Simulation summary

* RbCu₂Br₂Cl [Cmcm, no. 63]: r²SCAN+rVV10 shifted to the HSE06 gap a-axis refractive index at 589 nm 1.88, nb(589 nm) 1.87, nc(589 nm) 1.90
* Mn₃TiS₆ [R3, no. 146]: r²SCAN elastic stiffness constant C11 132 GPa, elastic stiffness constant C12 64.9 GPa, elastic stiffness constant C13 59.8 GPa, elastic stiffness constant C33 129 GPa, elastic stiffness constant C44 31.5 GPa, elastic stiffness constant C14 -2.9 GPa
* D019 WCo3 [P63/mmc], (10-11) surface, ending in 2 Co over WCo: r²SCAN outward relaxation of surface Co atoms relative to the slab center -0.07 Å
* LaIr₄B₄ [P4₂/n, no. 86], electrons in the conduction band: HSE06 + spin-orbit coupling S at carrier concentration 1e+18 cm⁻³ and T = 600 K 8 μV/K, S at carrier concentration 1e+19 cm⁻³ and T = 600 K 8 μV/K, S at carrier concentration 1e+20 cm⁻³ and T = 600 K 9 μV/K, S at carrier concentration 1e+21 cm⁻³ and T = 600 K 11 μV/K
* Al₄BP₅ [I-4m2, no. 119], on the lattice of Ga4BP5: GFN1-xTB (tight binding) Voigt–Reuss–Hill shear modulus 39.48 GPa, Young's modulus E in the Hill approximation 99.16 GPa, C11 126.2 GPa, C12 27.33 GPa, C13 47.00 GPa, C33 114.5 GPa
* Ba4RhO6 [I4/mmm]: r²SCAN Im ε_inter at ħω = 0.5 eV 0.05, Im ε_inter at ħω = 0.75 eV 0.02, Im ε_inter at ħω = 1 eV 0.17, Im ε_inter at ħω = 1.25 eV 0.91, Im ε_inter at ħω = 1.5 eV 1.6, Im ε_inter at ħω = 2 eV 2.2
* ZrGaSi₂ [Pmma, no. 51]: r²SCAN decomposition energy ΔEd (compound minus competing phases) 36 meV/atom, cohesion energy 4.93 eV atom⁻¹, D(EF) 0.23 per eV per atom
* Ti₃HfCN₃ [P4mm, no. 99]: r²SCAN lattice parameter a 3.072 Å, lattice constant c 8.731 Å, D_calc 7.578 g/cm3, nearest-neighbor distance averaged over all atoms 2.104 Å
* antifluorite K₂S: B3LYP calculated direct gap Eg^dir 3.72 eV
* Ca₂Pt₂SiGe [P2₁, no. 4]: HSE electronic DOS in a window of about ±0.4 eV centered on the Fermi energy 0.208 states/eV per atom, Voigt–Reuss–Hill shear modulus 15.74 GPa, Young's modulus E in the Hill approximation 44.46 GPa, largest normal-mode wavenumber at the simulation cell's Brillouin-zone center 421.7 cm-1, mixing enthalpy with respect to P213 CaPtSi and P213 CaPtGe -3.732 meV/atom, Poisson's ratio from the Hill-averaged bulk and shear moduli 0.412
* Hf2Ti2N3 [C2/m]: r²SCAN electric field gradient Vzz at Hf 3.19 ×10²¹ V/m², η of the EFG at Hf 0.70, absolute value of the nuclear quadrupole coupling constant of hafnium 260 MHz, highest ν_NQR(Hf) 52.9 MHz, electric field gradient Vzz at Ti -3.13 ×10²¹ V/m², η of the EFG at Ti 0.51
* ordered PbSe₀.₈Te₀.₂ [C2/m, no. 12], -0.75% uniaxial strain along [001]: GGA-PBEsol energy difference ΔE with respect to the unstrained lattice 0.229 meV/atom, uniaxial tensile stress (negative in compression) -0.331 GPa
* Y₁₃Ru₂ [P-1, no. 2]: r²SCAN Y 4d partial density of states at the Fermi level per eV per Y atom 0.86, Ru 4d partial density of states at the Fermi level per eV per Ru atom 0.20
* PdPtSbO₆ [C2/c, no. 15]: r²SCAN per-atom electron population of the occupied Sb(5p) states 1.0, occupied Sb 5p band center relative to the valence band maximum -5.88 eV, per-atom electron population of the occupied O(2p) states 4.9, occupied O 2p band center relative to the valence band maximum -3.97 eV
* La₅Si₂Bi [I4/mcm, no. 140]: r²SCAN electric field gradient Vzz at Si 3.58 ×10²¹ V/m², η of the EFG at Si 0.30, electric field gradient Vzz at Bi 13.3 ×10²¹ V/m², η of the EFG at Bi 0.00, absolute value of the nuclear quadrupole coupling constant of bismuth 135 MHz, highest ν_NQR(Bi) 22.5 MHz
* NbW₄Co₅ [P4/mmm, no. 123]: LDA electronic DOS in a window of about ±0.2 eV centered on the Fermi energy 1.247 states/eV per atom
* Hf2Pt2AlBi [I-42d]: r²SCAN maximum thickness-shear electromechanical coupling coefficient k² 0.0 %, maximum e31,f of a clamped film 0.08 C/m2, maximum energy harvesting figure of merit 0.03 GPa
* K2Ca(CO3)2 [R-3m], holes: HSE06 + spin-orbit coupling S at carrier concentration 1e+18 cm⁻³ and T = 900 K 780 μV/K, S at carrier concentration 1e+19 cm⁻³ and T = 900 K 581 μV/K, S at carrier concentration 1e+20 cm⁻³ and T = 900 K 384 μV/K, S at carrier concentration 1e+21 cm⁻³ and T = 900 K 193 μV/K
* BaCaZn₂Sn₂ [P-3m1, no. 164]: r²SCAN modulus of elasticity in shear 32.0 GPa, modulus of elasticity in tension 76.3 GPa, ν 0.19, D_calc 5.41 g/cm3, bulk modulus of elasticity 37.4 GPa, universal anisotropic index 1.1
* TlCr(SO₄)₂ [P-3, no. 147]: HSE calculated energy band gap 4.84 eV
* copper(I) bromide (110) [F-43m]/alumina (100) [C2/m] interface, coincidence cell 2: r²SCAN+rVV10 with HSE06 band edges ΔEv (film relative to the substrate) 2.70 eV, ΔEc (film relative to the substrate) -1.75 eV
* CrNiIr₂ [Pmmm, no. 47]: r²SCAN ratio of absorption cross-section to particle volume for a small sphere suspended in water at wavelengths of 400 to 700 nm 9.0 μm²/μm³, ratio of absorption cross-section to particle volume for a small sphere suspended in water at wavelengths of 700 to 1350 nm 2.6 μm²/μm³
* Bi₃AsSe₃ [P2₁/m, no. 11], (10-1) surface, outermost layer Se, subsurface Se and Bi, from the bulk band edges: r²SCAN+rVV10 surface electron affinity 4.86 eV
* La₃YS₆ [P3m1, no. 156]: GGA-PBEsol reciprocal of the direction-averaged inverse hole effective mass 0.459 m0, Voigt–Reuss–Hill shear modulus 20.26 GPa, Young's modulus E in the Hill approximation 54.97 GPa, C11 103.0 GPa, C12 68.10 GPa